monoclinic Hf2Ta3Bi4 in Cm, monoclinic
functional: PBEsol
unit cell volume (18 atoms): 410.3 Å³

cubic SrMg5 in F-43m, cubic
functional: r²SCAN
conventional cell volume: 655.6 Å³
number of atoms in the cell: 24

orthorhombic Ba2BiFeS5 in Pnma, orthorhombic
functional: r²SCAN+rVV10
volume of the unit cell (Z = 4): 950.4 Å³

MoSi2-type AlAu2
functional: r²SCAN
volume of the unit cell: 98.33 Å³
number of atoms in the cell: 6

SrAuZn2Ge in I4mm
functional: r²SCAN
unit cell volume: 204.9 Å³
number of formula units Z: 2

fluorite cadmium fluoride in Fm-3m, cubic
functional: rev-vdW-DF2
unit-cell volume: 159.7 Å³
number of atoms in the cell: 12

hexagonal ScTaN2 in P63/mmc, hexagonal
functional: PBEsol
volume of the conventional unit cell (Z = 2): 84.63 Å³

tetragonal CrBO4 in I-4, tetragonal
functional: r²SCAN
volume of the conventional unit cell: 148.2 Å³
number of atoms in the cell: 12

rhombohedral Sc2Ge3Se6 in R3m, rhombohedral
functional: LDA
cell volume (hexagonal axes): 722.6 Å³
number of formula units Z: 3

tetragonal YCu2Ge2 in I4/mmm, tetragonal
functional: r²SCAN
conventional cell volume: 166.9 Å³
number of atoms in the cell: 10

orthorhombic HgZn2S2Se in Imm2, orthorhombic
functional: SCAN+rVV10
volume of the unit cell: 265.5 Å³
number of atoms in the cell: 12

rhombohedral Y2SeS in R3m, rhombohedral
functional: r²SCAN
cell volume (hexagonal axes): 272.8 Å³
number of formula units Z: 3
volume per atom: 22.73 Å³